cubic Sr3Pd20Ge6 (Fm-3m) was studied in DFT (r2SCAN), where its Im ε_inter at ħω = 3 eV equals 10 and its Im ε_inter at ħω = 5 eV equals 5.0.
monoclinic NaLa2TaS3O3 (Pc) was studied in MACE-MPA-0+D3(BJ) (machine-learned potential), where its elastic Debye temperature θ_D equals 290.7 K.
triclinic Sn2B2O5 (P1) was studied in DFT (r2SCAN), where its effective mass of holes at 16° to the ac-plane normal equals 3.5 m₀, its hole mass along an axis tilted 6° from [10−1] equals 5.3 m₀ and its hole mass along an axis tilted 12° from [111] equals 14 m₀.
Within r²SCAN + SOC, n-type carriers in tetragonal LiRh2Si2 (P4/mbm) (remark: The undoped crystal's own electrons and holes change the coefficient by 10 μV/K or more up to 10²¹ per cm³ at 300 K, up to 10²¹ at 600 K and up to 10²¹ at 900 K, and the second set's often at heavier doping and lower temperature too. Those values, of which some even have their sign reversed, hang on the overlap, and on giving electrons and holes the same relaxation time. HSE06 gives these bands no gap) is found to have a S at carrier concentration 1e+18 cm⁻³ and T = 600 K of 5 μV K⁻¹, a S at carrier concentration 1e+19 cm⁻³ and T = 600 K of 5 μV K⁻¹, a S at carrier concentration 1e+20 cm⁻³ and T = 600 K of 5 μV K⁻¹ and a S at carrier concentration 1e+21 cm⁻³ and T = 600 K of 2 μV K⁻¹.
The (0001) surface of PbSnTe2 (R-3m) (ending in half a plane of Sn over Te) was studied in r²SCAN+rVV10, where its mean in-plane tensile surface stress equals 0.3 N/m.
Within r²SCAN+rVV10, trigonal InSiTe3 (P-31m) is found to have a modulus of rigidity of 16 GPa and a Young's modulus of 40 GPa.
triclinic C10H15CuN3O4 (P-1) was studied in hybrid DFT (HSE06), where its calculated smallest direct gap equals 3.36 eV.
Within DFT (r2SCAN), tetragonal MnCo2Al4 (I4/mmm) is found to have a bulk elastic modulus of 129 GPa.
triclinic Sr4ZrN4 (P-1) was studied in DFT (r2SCAN), where its average Sr vibrational frequency ω_av equals 132 cm-1, its average Zr vibrational frequency ω_av equals 231 cm-1 and its average N vibrational frequency ω_av equals 374 cm-1.
Within DFT (r2SCAN), Sr4Bi2O (P21/m) is found to have a r2SCAN-calculated gap in the absence of spin-orbit effects of 0.54 eV.
P-3m1 SnSe2(0001) on R3m GeTe(11-20) was studied in r²SCAN+rVV10 with HSE06 band edges, where its valence band discontinuity ΔE_v (positive if higher in SnSe2) equals -0.97 eV and its conduction band discontinuity ΔE_c (positive if higher in SnSe2) equals -0.41 eV.
Within r²SCAN+rVV10, rhombohedral Er(OH)Se (R-3m) is found to have a heat of formation of -2.2 eV atom⁻¹.
Within r²SCAN+rVV10, rhombohedral La2PSe (R-3m) is found to have an EFG V_zz (La) of 0.19 ×10²¹ V/m², an EFG asymmetry parameter η at the La site of 0.00, a magnitude of C_Q(La) of 0.969 MHz, a highest zero-field quadrupole resonance frequency of the La nuclei of 0.208 MHz, an EFG V_zz (P) of 0.45 ×10²¹ V/m² and an EFG asymmetry parameter η at the P site of 0.00.
Within DFT (r2SCAN), Eu2V2O7 (C2/m) is found to have a Fermi-level density of states of 0.32 per eV per atom.
Gd5As2O10I (C2/m) was studied in DFT (r2SCAN), where its EFG V_zz (As) equals -24.9 ×10²¹ V/m², its EFG asymmetry parameter η at the As site equals 0.24, its magnitude of C_Q(As) equals 187 MHz, its highest zero-field quadrupole resonance frequency of the As nuclei equals 94.4 MHz, its EFG V_zz (I) equals 15.3 ×10²¹ V/m² and its EFG asymmetry parameter η at the I site equals 0.04.
anatase TiO2 (I41/amd) was studied in DFT (r2SCAN), where its bulk elastic modulus equals 199 GPa. In experiments on TiO2 (I41/amd), the bulk modulus is 183 GPa (anatase).
Within HISS, monoclinic Cd4S3Se (Cm) is found to have an atomic volume of 26 Å³ per atom.
Within r²SCAN+rVV10, the (100) surface of As2Se3 (C2/m) (ending in Se over As, from the bulk band edges) is found to have a surface ionization potential (IP) of 5.2 eV.
CsMnBi (P4/nmm) was studied in r²SCAN+rVV10, where its number of 6p electrons per bismuth atom in filled states equals 4.5 and its Bi 6p-band center vs. VBM (occupied states) equals -1.74 eV.
tetragonal CeNiSi (I4_1md) was studied in HISS, where its atomic volume equals 18 Å³ per atom.
Within DFT (r2SCAN), tetragonal PtPd2In (P4/mmm) is found to have an atomic volume of 16 Å³ per atom.
Within r²SCAN+rVV10, tetragonal Y2Bi (I4/mmm) is found to have a wavelength of the dip in reflectivity of 580 nm and a dip reflectance of 34 %.
Ga on Si's site in BaGa2Si2O8 (C2/c) (site 8f at 0.14 0.07 0.9, in the growth that favours it most) was studied in r²SCAN with HSE06 band edges, where its defect formation energy ΔH_D,q (q = 0, E_F = E_V) equals 2.07 eV and its defect formation energy ΔH_D,q (q = -1, E_F = E_V) equals 4.04 eV.
Within HSE03, hexagonal Hf3Pd2Pb3 (P-62m) is found to have a density of states N(E) averaged over approximately E_F ± 0.2 eV of 0.504 states/eV per atom.